Computed values

revTPSS gives NaCl-type yttrium antimonide a unit cell volume of 234.1 Å³ and a number of formula units Z of 4. SCAN gives orthorhombic Si2GeC (I212121) a unit cell volume (16 atoms) of 245.4 Å³. DFT-r2SCAN predicts that triclinic Al7C (P-1) has a volume of the conventional unit cell (Z = 10) of 1209 Å³. DFT-r2SCAN gives cubic Zn3HgSn8 (Pm-3m) a unit cell volume of 311.1 Å³ and a number of formula units Z of 1. r2SCAN+rVV10 predicts that orthorhombic CaPtSb (Pnma) has a unit cell volume of 264.2 Å³, a number of formula units Z of 4 and a volume per atom of 22.02 Å³. DFT-PBEsol gives CrRh3 (Pm-3m) a unit-cell volume (Z = 1) of 52.27 Å³. r2SCAN+D3(BJ) predicts that trigonal NbPt3S3Se5 (P3m1) has a cell volume V (Z = 1) of 248.7 Å³. DFT-r2SCAN predicts that rhombohedral ordered PdGe0.25Si0.75 (R3) has a volume of the conventional unit cell (hexagonal axes, 24 atoms) of 350.0 Å³. r2SCAN+U predicts that triclinic Li4V3OF11 (P1) has a cell volume V of 200.3 Å³ and a number of atoms in the cell of 19. DFT-r2SCAN gives LiCr2O4 (Pmc21) a cell volume V (Z = 2) of 132.4 Å³. WC gives cubic Sc4PSe3 (Pm-3m) a unit-cell volume (8 atoms) of 153.9 Å³. DFT-PBE gives cubic Pb4Se3S (Pm-3m) a cell volume of 235.2 Å³, a number of formula units Z of 1 and a volume per atom of 29.40 Å³. DFT-HSE06 gives monoclinic Pd4Ag3Sn2 (C2/m) a unit cell volume (18 atoms) of 304.2 Å³. DFT-PBE gives orthorhombic NbCrP (Pnma) a volume of the conventional unit cell (Z = 4) of 164.4 Å³. PBEsol+D3(BJ) predicts that orthorhombic Ba3SrS6 (Imm2) has a unit cell volume of 514.7 Å³, a number of formula units Z of 2 and a volume per atom of 25.74 Å³. DFT-r2SCAN gives RbKNaRhH6 (P3m1) a cell volume (Z = 1) of 171.4 Å³. EAM (force field) gives orthorhombic PtPd3 (Pmm2) a cell volume (4 atoms) of 58.96 Å³. r2SCAN+rVV10 predicts that rhombohedral Zr2AsTe2 (R-3m) has a cell volume V (hexagonal axes) of 392.7 Å³ and a number of atoms in the cell of 15. DFT-r2SCAN predicts that M'-erbium tantalate has a cell volume of 143.6 Å³, a number of formula units Z of 2 and a volume per atom of 11.97 Å³. DFT-PBEsol predicts that monoclinic La4Ir4Zn3Pd (P2/m) has a unit cell volume of 223.3 Å³ and a number of atoms in the cell of 12. DFT (LDA) gives rhombohedral CdZn2As2 (R-3m) a volume of the unit cell (hexagonal axes, 15 atoms) of 281.0 Å³ and a volume per atom of 18.73 Å³. DFT-PBE gives cubic BaHg (Pm-3m) a cell volume of 74.69 Å³ and a number of atoms in the cell of 2. DFT-PBE gives tetragonal K2PbSnI6 (P4/mmm) a unit cell volume (Z = 1) of 505.7 Å³ and a volume per atom of 50.57 Å³. r2SCAN+rVV10 predicts that rhombohedral ScMgB3 (R-3m) has a cell volume V (hexagonal axes) of 331.8 Å³, a number of formula units Z of 6 and a volume per atom of 11.06 Å³. DFT-r2SCAN gives monoclinic Cs2Cu3HgF12 (C2/m) a volume of the conventional unit cell (36 atoms) of 561.6 Å³. MS-PBEl predicts that tetragonal SrCuAsF (P4/nmm) has a unit cell volume of 148.7 Å³, a number of formula units Z of 2 and a volume per atom of 18.59 Å³. MACE-MPA-0 (machine-learned potential) predicts that TiWRu2 (Pmma) has a volume of the unit cell of 118.2 Å³, a number of atoms in the cell of 8 and a volume per atom of 14.78 Å³. DFT-PBE predicts that orthorhombic Ni2GeSi (Pmm2) has a volume of the unit cell of 50.26 Å³, a number of formula units Z of 1 and a volume per atom of 12.56 Å³. DFT-r2SCAN predicts that monoclinic HfTi5N6 (C2/m) has a unit-cell volume of 237.1 Å³ and a number of formula units Z of 2. DFT-r2SCAN gives monoclinic MnFeSi2Te2 (C2/m) a cell volume (12 atoms) of 236.4 Å³. HSE03+SOC predicts that hexagonal Pt2PbSi2 (P63/mmc) has a cell volume (10 atoms) of 182.7 Å³. DFT-PBE gives orthorhombic K2NiP2 (Cmcm) a volume of the conventional unit cell of 527.2 Å³, a number of atoms in the cell of 20 and a volume per atom of 26.36 Å³.